PrFeO3 (space group Pnma) by r2SCAN+U => largest sphere-integrated spin magnetic moment (4f moments omitted) 3.93 Bohr magnetons, mean spin splitting ⟨ΔE$_s$⟩ of the filled bands (topmost 1 eV) 0.010 eV, splitting between spin-up and spin-down bands averaged over the bottom 1 eV of empty states 0.004 eV, min E(other magnetic orders) − min E(altermagnetic orders) 33 meV per magnetic atom